SrZnOSe (Cmc21, No. 36) / r²SCAN / compression modulus: 62 GPa
KAcSnO4 (I4mm, No. 107) / r²SCAN / electron effective mass m*: 0.41 m0
Ca3Ag8Bi (R3m) / r²SCAN / formation enthalpy: -0.26 eV per atom
LaInS3 (P21/m, No. 11), at 300 K / r2SCAN+rVV10 / cubic-to-harmonic force ratio in percent at classical thermal displacements: 19 / 4ph percentage of the scattering rate of heat-carrying modes: 7 / percentage of lattice thermal conductivity from wave-like tunnelling: 7
BaBiBO4 (C2/m), (001) surface, 12.8 Å film / HSE / calculated minimum direct band gap: 4.684 eV
Ni2CoCu5Al8 (Amm2, No. 38) / MACE-MPA-0 (machine-learned potential) / compression modulus: 142 GPa
Ba6Ag2Zn (Fmmm, No. 69) / r2SCAN+rVV10 / bare conduction-electron plasma energy E_p: 3.03 eV / smallest principal value of unscreened ħω_p: 2.84 eV / ħω of the lowest plasmon: 7.74 eV / plasmonic quality factor −ε_1/ε_2 at 633 nm: 0.68 / solar absorptance α_s (opaque): 45 % / luminous transmittance T_lum for a 10 nm thin film: 51 %
ZnBeS2 (Pmc21, No. 26) / r2SCAN shifted to the HSE06 gap / direct optical absorption onset E_onset at 1 μm⁻¹: 4.71 eV / calculated offset of the absorption onset above the band gap: 0.31 eV / direct optical absorption onset E_onset at 10 μm⁻¹: 5.44 eV / 589 nm absorption coefficient due to k-conserving transitions: 0.00 per μm / η_max of an ideal 0.5 μm thick solar cell (direct transitions only): 0.0 %
Ca3Ta2O8 (C2/c) / r²SCAN / d_NN(Ta–O): 1.90 Å / d_NN(Ca–O): 2.20 Å
ferroelectric orthorhombic HfO2, complex of aluminum on the hafnium site and tantalum on the hafnium site / PBE0 (remark: some electrons of Al_Hf–Ta_Hf(-4) may be the host's own; Al_Hf–Ta_Hf(-4) may not be converged; some electrons of Al_Hf–Ta_Hf(-5) may be the host's own; Al_Hf–Ta_Hf(-5) may not be converged) / E(-4/-5) - E_VBM: 6.06 eV
Be2Al3BS8 (P-4, No. 81) / r²SCAN / formation enthalpy: -1.09 eV per atom
ScFe4Al8 (I4/mmm, No. 139) / r²SCAN / rigidity modulus: 90.2 GPa / Young's modulus E: 217 GPa / Poisson's ratio: 0.21 / ρ: 4.36 g cm⁻³ / inverse volume compressibility: 123 GPa / universal anisotropy index (5G_V/G_R + K_V/K_R − 6): 0.28
Ba3In2O5F2 (I4/mmm, No. 139) / r2SCAN shifted to the HSE06 gap / index of refraction at 589 nm for light polarized perpendicular to the c-axis: 1.90 / RI at 589 nm (along c): 1.87
ScPdIn2 (I4/mmm, No. 139) / r²SCAN (remark: metallic, and in good metals electrons carry most of the heat) / Pugh's ductility index (B/G): 2.97 / longitudinal wave speed c_L: 3.94 km/s / v_t: 1.90 km/s / average speed of sound: 2.14 km/s / Debye temperature T_D: 234 K / minimum phonon thermal conductivity: 0.58 W m-1 K-1
Ti4MoIr3 (I4/mmm, No. 139) / r²SCAN / room-temperature resistivity: 33.0 uOhm cm
KAuTe2 (P4/mbm, No. 127) / r2SCAN+rVV10 / electron effective mass m*: 0.61 m0
film of monoclinic HfO2(11-1) on AgInTe2(001) / r2SCAN+rVV10 with HSE06 band edges / valence band offset of HfO2 with respect to AgInTe2: -3.39 eV / conduction band offset of HfO2 with respect to AgInTe2: 1.48 eV
Th2CoB10 (Pbam, No. 55) / r²SCAN / calculated band gap E_g: 0.00 eV
Ag2SbPS4 (Cm, No. 8) / r²SCAN / electron effective mass m*: 1.40 m0
Mg2Ir5ZnP2 (P4/mbm, No. 127) / r²SCAN / density of states at the Fermi energy including spin-orbit interaction: 0.25 per eV per atom / E_coh with spin-orbit coupling: 4.85 eV per atom
RuGa3 (P42/mnm, No. 136) / r2SCAN+rVV10 / formation enthalpy: -0.39 eV per atom
Y5Rh2Te2 (Cmce) / r2SCAN+rVV10 / net spin moment: 0.11 μB per atom
Mg2InSn2 (P4/mbm) / r²SCAN / reflectance at 450 nm: 80 % / reflectance at 550 nm: 82 % / reflectance at 633 nm: 81 % / reflectance at 650 nm: 80 %
Ag2CdSiSe2S2 (C2, No. 5), phosphorus on the sulfur site / the study of a defect (r2SCAN, against HSE06's band edges) / formation energy of the defect with the Fermi level at mid-gap, under growth conditions that favour it: 0.98 eV
6H-Ba3FeRu2O9, at 600 K / r2SCAN+U / median phonon mean free path for heat conduction: 12 nm / median group velocity of heat-carrying phonons: 2.7 km/s / thermal-conductivity-weighted median phonon lifetime: 4.1 ps
VOCl (Pmmn, No. 59) / r2SCAN+D3 / formation enthalpy: -2.22 eV per atom [expt.: formation enthalpy = -607 kJ/mol, or -2.097 eV/atom (298.15 K)]
SrCr3Ga5 (P3m1, No. 156) / r²SCAN / net spin moment: 0.00 μB per atom
Y8NSe4S3 (R-3m, No. 166) / r²SCAN / rigidity modulus: 55.9 GPa / Young's modulus E: 139 GPa / Poisson's ratio: 0.25 / ρ: 5.43 g cm⁻³ / inverse volume compressibility: 92.0 GPa / universal anisotropy index (5G_V/G_R + K_V/K_R − 6): 0.82
Y8C3Se4S (R-3m, No. 166) / r²SCAN / rigidity modulus: 69.4 GPa / Young's modulus E: 169 GPa / Poisson's ratio: 0.22 / ρ: 5.47 g cm⁻³ / inverse volume compressibility: 98.9 GPa / universal anisotropy index (5G_V/G_R + K_V/K_R − 6): 0.24
Ca3ZnAl4O10 (Pca21, No. 29) / HSE / calculated direct band gap: 5.38 eV / calculated energy gap including spin-orbit interaction: 5.38 eV
VAgGa (P21/m) / r²SCAN / g(E_F): 0.31 per eV per atom
BaCo3(CO3)4 (R3, No. 146) / r2SCAN+U / elastic stiffness C11: 180 GPa / elastic stiffness C12: 92.7 GPa / elastic stiffness C13: 59.4 GPa / elastic stiffness C33: 90.0 GPa / elastic stiffness C44: 31.6 GPa / elastic stiffness C14: 13.3 GPa